Simulation summary

When n = 2 Ruddlesden–Popper Ti<sub>2</sub>Sr<sub>3</sub>O<sub>7</sub> is calculated with r²SCAN, the volume of the conventional unit cell (Z = 2) is 309.8 Å³.
We ran CHGNet 0.3.0 (machine-learned potential) on orthorhombic CoFeB<sub>2</sub> (Pmn2<sub>1</sub>, no. 31) and found that its volume of the unit cell (8 atoms) is 62.98 Å³ and its volume per atom is 7.873 Å³.
When orthorhombic NaGeAsO<sub>5</sub> (Pbam, no. 55) is calculated with r²SCAN, the unit cell volume (Z = 4) is 335.4 Å³ and the volume per atom is 10.48 Å³.
We ran r²SCAN on orthorhombic GaY<sub>3</sub>Te<sub>2</sub> (Immm, no. 71) and found that its unit cell volume (Z = 2) is 341.2 Å³.